Simulation summary

When Mg on Sm's site in Sm2O2(CN2) (P-3m1) (in the growth that favours it most) is calculated with r²SCAN with HSE06 band edges (remark: further charges may be stable), the energy of formation for net charge +1 with the electron chemical potential at the VBM is 4.02 eV, the energy of formation for net charge 0 with the electron chemical potential at the VBM is 3.73 eV and the energy of formation for net charge -1 with the electron chemical potential at the VBM is 4.70 eV. When Tb on Ag's site in AgMg2InSe4 (Cm) (in the growth that favours it most) is calculated with r²SCAN+rVV10 with HSE06 band edges (remark: further charges may be stable), the energy of formation for net charge +2 with the electron chemical potential at the VBM is 0.37 eV. We ran r²SCAN with HSE06 band edges on Cl at an interstitial site (Cl_i) in hexagonal La2O3 (in the growth that favours it most) and found that its energy of formation for net charge +2 with the electron chemical potential at the VBM is 0.30 eV, its energy of formation for net charge +1 with the electron chemical potential at the VBM is 2.57 eV, its energy of formation for net charge 0 with the electron chemical potential at the VBM is 3.57 eV and its energy of formation for net charge -1 with the electron chemical potential at the VBM is 5.71 eV. We ran r²SCAN+rVV10 with HSE06 band edges on Te on the Cd site (Te_Cd) in ordered CdTe0.75Se0.25 (P-43m) (in the growth that favours it most) and found that its energy of formation for net charge +2 with the electron chemical potential at the VBM is 0.86 eV, its energy of formation for net charge +1 with the electron chemical potential at the VBM is 1.09 eV, its energy of formation for net charge 0 with the electron chemical potential at the VBM is 1.48 eV, its energy of formation for net charge -1 with the electron chemical potential at the VBM is 3.01 eV and its energy of formation for net charge -2 with the electron chemical potential at the VBM is 4.44 eV. We ran r²SCAN with HSE06 band edges on Fe on the Te site (Fe_Te) in Bi2O11Te4 (P21/c) (site 4e at 0.04 0.16 0.25, in the growth that favours it most) (remark: further charges may be stable) and found that its energy of formation for net charge -2 with the electron chemical potential at the VBM is 6.03 eV, its energy of formation for net charge -3 with the electron chemical potential at the VBM is 10.66 eV and its energy of formation for net charge -4 with the electron chemical potential at the VBM is 14.89 eV. We ran r²SCAN with HSE06 band edges on O on the N site (O_N) in ordered Ga0.25Al0.75N (P-43m) (in the growth that favours it most) (remark: further charges may be stable) and found that its energy of formation for net charge +1 with the electron chemical potential at the VBM is -2.14 eV and its energy of formation for net charge -1 with the electron chemical potential at the VBM is 7.13 eV. When Ge on the Si site (Ge_Si) in β-B3Si (site 8i at 0.23 0.25 0.56, in the growth that favours it most) is calculated with r²SCAN with HSE06 band edges, the energy of formation for net charge 0 with the electron chemical potential at the VBM is 0.06 eV. When Sb on Sn's site in Ag2CdSnSe2S2 (Fmm2) (in the growth that favours it most) is calculated with r²SCAN+rVV10 with HSE06 band edges, the energy of formation for net charge +1 with the electron chemical potential at the VBM is 0.22 eV, the energy of formation for net charge 0 with the electron chemical potential at the VBM is 0.88 eV and the energy of formation for net charge -1 with the electron chemical potential at the VBM is 1.91 eV. We ran r²SCAN with HSE06 band edges on interstitial As in Ba3(AsO4)2 (R-3m) (in the growth that favours it most) and found that its energy of formation for net charge -3 with the electron chemical potential at the VBM is 17.74 eV. We ran r²SCAN with HSE06 band edges on Pb on Bi's site in LuBi(BO3)2 (R-3) (in the growth that favours it most) and found that its energy of formation for net charge 0 with the electron chemical potential at the VBM is 0.90 eV and its energy of formation for net charge -1 with the electron chemical potential at the VBM is 2.38 eV. When Fe on the In site (Fe_In) in BiInSe3 (R3m) (in the growth that favours it most) is calculated with r²SCAN+rVV10 with HSE06 band edges, the energy of formation for net charge +1 with the electron chemical potential at the VBM is 0.76 eV, the energy of formation for net charge 0 with the electron chemical potential at the VBM is 0.67 eV, the energy of formation for net charge -1 with the electron chemical potential at the VBM is 1.30 eV and the energy of formation for net charge -2 with the electron chemical potential at the VBM is 2.72 eV. When an O monovacancy (V_O) in As2KO8Pa (P-3m1) (site 2d at 1/3 2/3 0.01, in the growth that favours it most) is calculated with r²SCAN with HSE06 band edges (remark: further charges may be stable; The perfect crystal gains by a distortion that a defect or a carrier set off in another calculation, so it is probably unstable at 0 K, and these numbers are for the undistorted form; Its formation energy is below zero at every Fermi level, so either the crystal takes up this defect in bulk, or a competing phase that would limit it isn't listed), the energy of formation for net charge +2 with the electron chemical potential at the VBM is -2.49 eV, the energy of formation for net charge +1 with the electron chemical potential at the VBM is -1.46 eV and the energy of formation for net charge 0 with the electron chemical potential at the VBM is -0.39 eV. We ran r²SCAN with HSE06 band edges on H at an interstitial site (H_i) in MgN2Zr (I41/amd) (in the growth that favours it most) and found that its energy of formation for net charge +1 with the electron chemical potential at the VBM is -0.12 eV and its energy of formation for net charge 0 with the electron chemical potential at the VBM is 1.48 eV. We ran r²SCAN+rVV10 with HSE06 band edges on O on the Te site (O_Te) in BaTe (P63/mmc) (in the growth that favours it most) and found that its energy of formation for net charge +2 with the electron chemical potential at the VBM is 1.46 eV, its energy of formation for net charge +1 with the electron chemical potential at the VBM is 2.10 eV and its energy of formation for net charge 0 with the electron chemical potential at the VBM is 1.81 eV. When Ni on the Ga site (Ni_Ga) in GaN (in the growth that favours it most) is calculated with r²SCAN with HSE06 band edges (remark: further charges may be stable), the energy of formation for net charge 0 with the electron chemical potential at the VBM is 3.26 eV, the energy of formation for net charge -1 with the electron chemical potential at the VBM is 5.38 eV and the energy of formation for net charge -2 with the electron chemical potential at the VBM is 9.56 eV. We ran r²SCAN+rVV10 with HSE06 band edges on N on Te's site in Cu2CdGeTe2Se2 (Fmm2) (in the growth that favours it most) and found that its energy of formation for net charge 0 with the electron chemical potential at the VBM is 2.82 eV and its energy of formation for net charge -1 with the electron chemical potential at the VBM is 2.85 eV.